First-principles data

We ran r2SCAN+rVV10 with HSE06 band edges on antisite S on the Se sublattice in monoclinic Si2SeS3 (space group #8) (at the chemical potential limit most favorable to the defect) and found that its defect formation enthalpy with the Fermi energy at midgap is -0.03 eV.

When monoclinic Zr2Co2FeNi (space group #12) (with the lattice vectors of Zr2Co2NiPd) is calculated with PBEsol, the lowest zone-centre optic mode frequency (negative when imaginary) is 97.92 cm⁻¹.